First-principles data

Within r2SCAN, F_i in BiInO4 (Cmmm) is found to have a change in total magnetic moment of the cell on adding one F atom of 0.00 μB.